{"formula": "LaCoPb", "sg": "P4/nmm", "xc": "r2SCAN meta-GGA", "remark": "doubtful", "volume of the unit cell (6 atoms) [Å³]": 156.1}